DFT results

formula & space group & system & functional & remark & result \\
\hline
tetragonal K₂RaF₄ & I4₁/amd & - & DFT-r2SCAN & - & K–F nearest-neighbor distance 2.64 Å; Ra–F nearest-neighbor distance 2.70 Å \\
triclinic C₃₀H₁₈N₄ & P1̄ & - & r2SCAN+rVV10 & - & hole effective mass along a direction 14° from [110] 17 m_e \\
trigonal Cu₂HfP₂ & P3̄m1 & - & BEEF-vdW & - & lowest optical phonon frequency at Γ (imaginary shown as negative) 108.5 cm^-1 \\
trigonal LaHfSbO₆ & P3̄1c & - & DFT-r2SCAN & - & electron DOS mass mde 0.72 m_e; effective density of states in the conduction band at 300 K 1.5e+19 cm⁻³; energy separation between the two lowest conduction bands 0.09 eV; mh* 5.3 m_e; valence band DOS mass 7.9 m_e; Nv at 300 K 5.6e+20 cm⁻³ \\
tetragonal BaCu₂BSe₄ & I4̄2m & - & DFT-r2SCAN & - & main component Vzz of the EFG tensor at Se -26.1 ×10²¹ V/m²; asymmetry parameter of the electric field gradient at Se 0.27 \\
orthorhombic La₃BS₆ & Cmc2₁ & - & r2SCAN+SOC & - & energy separation of the spin-split valence bands 5 meV; spin-splitting coefficient αVB 0.05 eV Å; spin splitting of the conduction band 0.00 meV \\
rhombohedral Rb₃K₂AuSb₂ & R3̄m & - & r2SCAN+rVV10 & - & Rb 4p orbital occupancy per atom 6.0; occupied Rb 4p band center relative to the valence band maximum -12.46 eV; K 3p orbital occupancy per atom 6.0; occupied K 3p band center relative to the valence band maximum -14.79 eV; Au 5d orbital occupancy per atom 9.8; occupied Au 5d band center relative to the valence band maximum -3.77 eV \\
(0001) rhombohedral GaO surface & R3̄m & - & band alignment in G0W0 (on r2SCAN's bands) & - & E_vac − E_VBM at the G0W0 level 7.50 eV; E_vac − E_CBM (G0W0, most stable face) 5.22 eV \\
Rh(111)–wurtzite-structured BeO(101̄0) interface & - & - & r2SCAN+rVV10 & this method failed a lab check: a work of adhesion's change between two substrates & work of separation 0.870 J/m^2; work of adhesion Wad (at most 2γ_metal) 0.870 J/m^2; equilibrium wetting angle θeq 132 ° \\
MgInTiCl6 & Cc & - & r2SCAN+U+rVV10 & - & me* 8.90 m_e \\
Cd3Hg2S4Te & Imm2 & - & DFT-r2SCAN & - & lowest optical phonon frequency at Γ (imaginary shown as negative) 14.01 cm^-1 \\
CaZrV2O8 & I-4m2 & Nb on Zr's site & DD-RSH-CAM & - & transition level ε(0/+) measured from the VBM 3.77 eV; transition level ε(0/+) measured down from the CBM 1.58 eV \\
orthorhombic Ga₂SeTe₂ & Imm2 & pressure: 2 GPa & DFT-r2SCAN & - & lowest optical phonon frequency at Γ (imaginary shown as negative) 51.54 cm^-1; direction-averaged lattice contribution to the thermal conductivity at 300 K 5.027 W m⁻¹ K⁻¹; directionally averaged lattice thermal conductivity at 300 K without isotope scattering 5.147 W m⁻¹ K⁻¹ \\
trigonal Ir₂Pt & P3̄m1 & - & rMS-RPBEl & - & volume 14.3 Å3/atom \\
trigonal Bi₂Ge₂Se₅ & P3̄m1 & - & r2SCAN+D4 with the gap of HSE06, with independent particles & - & Im(ñ) of the film at 193 nm 1.54; real part of the film's complex refractive index at 193 nm 0.68 \\
monoclinic ScMo₅ & C2/m & - & DFT-r2SCAN & - & smallest molybdenum–molybdenum separation d_min 2.63 Å; Sc–Mo nearest-neighbor distance 2.82 Å \\
orthorhombic MgHfZnSn & Pmmm & - & DFT-r2SCAN & metallic, and in good metals electrons carry most of the heat & B/G ratio 1.60; longitudinal elastic wave velocity (vl) 4.41 km s⁻¹; transverse wave speed cT 2.58 km s⁻¹; mean acoustic wave velocity 2.86 km s⁻¹; T_Debye 317 K; κL,min 0.74 W m⁻¹ K⁻¹ \\
tetragonal Au₂SiSTe₂ & I4mm & - & DFT-PBEsol & - & E_f 0.04 eV per atom \\
monoclinic Zr₂RuIn & P2/m & - & DFT-r2SCAN & - & In 5p orbital occupancy per atom 2.4; band center ε_5p − EF of occupied In states -2.71 eV \\
triclinic CaFe₂(SeO₃)₄ & P1 & - & r2SCAN+U & - & B/G ratio 1.93; longitudinal elastic wave velocity (vl) 4.86 km s⁻¹; transverse wave speed cT 2.69 km s⁻¹; mean acoustic wave velocity 3.00 km s⁻¹; T_Debye 374 K; κL,min 1.0 W m⁻¹ K⁻¹ \\
LaGeBO5 & P31 & - & DFT-r2SCAN & - & Ge 4p orbital occupancy per atom 1.0; occupied Ge 4p band center relative to the valence band maximum -4.04 eV; B 2p orbital occupancy per atom 1.0; occupied B 2p band center relative to the valence band maximum -5.58 eV; O 2p orbital occupancy per atom 4.9; occupied O 2p band center relative to the valence band maximum -2.59 eV \\
CrSbF6 & R-3 & +4.5% shear strain between [1-100] and [0001] & DFT-r2SCAN & doubtful: it relaxed to a cell whose proportions differ from the given one's by over 8% & largest single-site spin moment (m_max) 2.557 Bohr magnetons; strain energy Es 3.642 meV atom⁻¹; shear stress 1.818 GPa \\
Fm-3m Pd(100) on P42/mnm CoGa3(001) & - & - & r2SCAN+rVV10 & - & work of separation 4.56 J/m^2; d_min (film–substrate) 2.43 Å; contact potential difference Φ(Pd) − Φ(CoGa₃) 1.03 eV \\
tetragonal SrZn₂InAl & I4mm & - & DFT-r2SCAN & - & plasma energy 5.91 eV; root-mean-square Fermi velocity 9.38 ×10⁵ m/s; ρ·λ 13.5 ×10⁻¹⁶ Ω m²; min. plasma freq. 5.73 eV; ħω_p (max) 6.23 eV; ρλ product along the best axis 13.0 ×10⁻¹⁶ Ω m² \\
orthorhombic Zr₂CoPd₃Ge₃ & Amm2 & - & HSE12s & - & density of electronic states g(E) within roughly 0.4 eV on either side of the Fermi level 0.454 states/eV per atom \\
tetragonal SrLa₂Cu₂O₆ & I4/mmm & - & DFT-r2SCAN & - & average spin moment per Cu atom including induced moments 0.60 Bohr magnetons \\
tetragonal RuNi₃Cu₄ & P4̄m2 & - & DFT-PBEsol & - & elastic tensor component C44 115.5 GPa; polycrystalline Poisson's ratio ν (Hill average) 0.335; longitudinal wave speed cL in a polycrystal 5.444 km s⁻¹; speed of sound (shear waves, polycrystal) 2.715 km s⁻¹; elastic-constant Debye temperature TD 404.2 K \\
tetragonal BaWO₄(112) with a monoclinic Zn₃Mo₂O₉(001) overlayer & - & - & r2SCAN+rVV10 & - & work of separation 1.03 J/m^2; d_min (film–substrate) 1.95 Å; potential step due to the interface dipole 1.16 eV \\
orthorhombic Ca₂LaSe₃ & Immm & - & DFT-r2SCAN & - & E_f -2.25 eV per atom \\
monoclinic CaCuO₂ & P2₁/m & - & r2SCAN+U & - & energy above the convex hull 83 meV atom⁻¹; ρ 4.58 g/cm3 \\
ReCl3 & R-3m & - & r2SCAN+rVV10 & - & slope of ω(P) for the highest-energy phonon 1.8 cm-1/GPa; Grüneisen constant of the highest-frequency vibration 0.06; min. Grüneisen γ (modes ≥ 50 cm-1) -0.1; elastic bulk modulus 12 GPa \\
Na2AlH5 & P4/mmm & +2.4% biaxial strain in the (110) plane & DFT-PBEsol & - & me* 0.43 m_e \\